r²SCAN+U+rVV10 gives NiSbO2Cl [P21/m] a hole DOS effective mass of 1.8 m₀, a hole effective density of states (Nv) at 300 K of 6e+19 cm⁻³ and an energy separation to the next valence band of the same spin of 0.19 eV.
r2SCAN meta-GGA gives vanadyl arsenate (VO(AsO₄)) [#14] a hole DOS effective mass of 20 m₀, a hole effective density of states (Nv) at 300 K of 2.2e+21 cm⁻³ and an energy separation ΔE to the next valence band of 0.00 eV.